Simulation summary

When NiPd8Al2 (space group Immm, orthorhombic) is calculated with r²SCAN, the plasma frequency ω_p is 3.13 eV, the v_F,rms is 3.27 ×10⁵ m/s, the product of electrical resistivity ρ and carrier mean free path λ is 18.9 ×10⁻¹⁶ Ω m², the smallest intraband plasma frequency is 2.91 eV, the maximum Drude plasma frequency is 3.28 eV and the ρλ product along the best axis is 18.3 ×10⁻¹⁶ Ω m².
We ran r²SCAN on Ca3In12Sn (space group P4/mmm, tetragonal) and found that its plasma frequency ω_p is 5.31 eV, its v_F,rms is 8.25 ×10⁵ m/s, its product of electrical resistivity ρ and carrier mean free path λ is 15.3 ×10⁻¹⁶ Ω m², its smallest intraband plasma frequency is 4.12 eV, its maximum Drude plasma frequency is 5.81 eV and its ρλ product along the best axis is 13.1 ×10⁻¹⁶ Ω m².
When La2FeAuN (space group P4/mmm, tetragonal) is calculated with r²SCAN, the plasma frequency ω_p is 2.89 eV, the v_F,rms is 3.47 ×10⁵ m/s, the product of electrical resistivity ρ and carrier mean free path λ is 22.4 ×10⁻¹⁶ Ω m², the smallest intraband plasma frequency is 2.85 eV, the maximum Drude plasma frequency is 2.98 eV and the ρλ product along the best axis is 22.2 ×10⁻¹⁶ Ω m².
When La6P2Te3Se (space group C2/m, monoclinic) is calculated with r²SCAN+rVV10, the plasma frequency ω_p is 2.60 eV, the v_F,rms is 4.36 ×10⁵ m/s, the product of electrical resistivity ρ and carrier mean free path λ is 33.7 ×10⁻¹⁶ Ω m², the smallest intraband plasma frequency is 2.11 eV, the maximum Drude plasma frequency is 2.92 eV and the ρλ product along the best axis is 27.7 ×10⁻¹⁶ Ω m².
We ran r²SCAN on CaNi5As2 (space group Immm, orthorhombic) and found that its plasma frequency ω_p is 3.12 eV, its v_F,rms is 2.81 ×10⁵ m/s, its product of electrical resistivity ρ and carrier mean free path λ is 15.9 ×10⁻¹⁶ Ω m², its smallest intraband plasma frequency is 3.04 eV, its maximum Drude plasma frequency is 3.24 eV and its ρλ product along the best axis is 13.9 ×10⁻¹⁶ Ω m².
We ran r²SCAN+rVV10 on Zn2GaF8 (space group P-1, triclinic) and found that its plasma frequency ω_p is 0.78 eV, its v_F,rms is 0.74 ×10⁵ m/s, its product of electrical resistivity ρ and carrier mean free path λ is 70.5 ×10⁻¹⁶ Ω m², its smallest intraband plasma frequency is 0.29 eV, its maximum Drude plasma frequency is 1.12 eV and its ρλ product along the best axis is 43.1 ×10⁻¹⁶ Ω m².
When La6Bi3TeSe2 (space group C2/m, monoclinic) is calculated with r²SCAN+rVV10, the plasma frequency ω_p is 2.95 eV, the v_F,rms is 4.89 ×10⁵ m/s, the product of electrical resistivity ρ and carrier mean free path λ is 29.0 ×10⁻¹⁶ Ω m², the smallest intraband plasma frequency is 2.78 eV, the maximum Drude plasma frequency is 3.19 eV and the ρλ product along the best axis is 25.1 ×10⁻¹⁶ Ω m².
We ran r²SCAN on LaHfNi2 (space group P4/mmm, tetragonal) and found that its plasma frequency ω_p is 4.99 eV, its v_F,rms is 4.59 ×10⁵ m/s, its product of electrical resistivity ρ and carrier mean free path λ is 9.71 ×10⁻¹⁶ Ω m², its smallest intraband plasma frequency is 3.90 eV, its maximum Drude plasma frequency is 5.45 eV and its ρλ product along the best axis is 8.32 ×10⁻¹⁶ Ω m².
When CaNiZnSi2 (space group I-4m2, tetragonal) is calculated with r²SCAN, the plasma frequency ω_p is 4.91 eV, the v_F,rms is 6.64 ×10⁵ m/s, the product of electrical resistivity ρ and carrier mean free path λ is 14.0 ×10⁻¹⁶ Ω m², the smallest intraband plasma frequency is 4.80 eV, the maximum Drude plasma frequency is 5.11 eV and the ρλ product along the best axis is 12.7 ×10⁻¹⁶ Ω m².
When Pd3Ag4Bi (space group I4/mmm, tetragonal) is calculated with r²SCAN, the plasma frequency ω_p is 5.16 eV, the v_F,rms is 7.17 ×10⁵ m/s, the product of electrical resistivity ρ and carrier mean free path λ is 14.1 ×10⁻¹⁶ Ω m², the smallest intraband plasma frequency is 4.68 eV, the maximum Drude plasma frequency is 5.39 eV and the ρλ product along the best axis is 13.3 ×10⁻¹⁶ Ω m².
We ran r²SCAN+U on quadruple perovskite SmCu3Mn4O12 (space group Im-3, cubic) and found that its plasma frequency ω_p is 2.04 eV, its v_F,rms is 3.38 ×10⁵ m/s, its product of electrical resistivity ρ and carrier mean free path λ is 42.3 ×10⁻¹⁶ Ω m² and its degree of transport spin polarisation is 100 %.
When Co3RhTe8 (space group C2/m, monoclinic) is calculated with r²SCAN+rVV10, the plasma frequency ω_p is 4.04 eV, the v_F,rms is 5.75 ×10⁵ m/s, the product of electrical resistivity ρ and carrier mean free path λ is 18.5 ×10⁻¹⁶ Ω m², the smallest intraband plasma frequency is 3.05 eV, the maximum Drude plasma frequency is 4.60 eV and the ρλ product along the best axis is 14.5 ×10⁻¹⁶ Ω m².
When LaRuGe (space group I4/mmm, tetragonal) is calculated with r²SCAN, the plasma frequency ω_p is 2.12 eV, the v_F,rms is 3.55 ×10⁵ m/s, the product of electrical resistivity ρ and carrier mean free path λ is 42.1 ×10⁻¹⁶ Ω m², the smallest intraband plasma frequency is 1.76 eV, the maximum Drude plasma frequency is 2.28 eV and the ρλ product along the best axis is 38.6 ×10⁻¹⁶ Ω m².
When Ti4CuZn3 (space group P4/mmm, tetragonal) is calculated with r²SCAN, the plasma frequency ω_p is 4.50 eV, the v_F,rms is 4.65 ×10⁵ m/s, the product of electrical resistivity ρ and carrier mean free path λ is 11.8 ×10⁻¹⁶ Ω m², the smallest intraband plasma frequency is 3.65 eV, the maximum Drude plasma frequency is 4.88 eV and the ρλ product along the best axis is 9.62 ×10⁻¹⁶ Ω m².
We ran r²SCAN on Pd5Cu2Au4 (space group C2/m, monoclinic) and found that its plasma frequency ω_p is 4.44 eV, its v_F,rms is 4.87 ×10⁵ m/s, its product of electrical resistivity ρ and carrier mean free path λ is 14.6 ×10⁻¹⁶ Ω m², its smallest intraband plasma frequency is 4.14 eV, its maximum Drude plasma frequency is 4.92 eV and its ρλ product along the best axis is 12.0 ×10⁻¹⁶ Ω m².
When Ta3GeB2 (space group P6_3/mmc, hexagonal) is calculated with r²SCAN, the plasma frequency ω_p is 4.80 eV, the v_F,rms is 5.59 ×10⁵ m/s, the product of electrical resistivity ρ and carrier mean free path λ is 14.2 ×10⁻¹⁶ Ω m², the smallest intraband plasma frequency is 4.18 eV, the maximum Drude plasma frequency is 5.85 eV and the ρλ product along the best axis is 10.6 ×10⁻¹⁶ Ω m².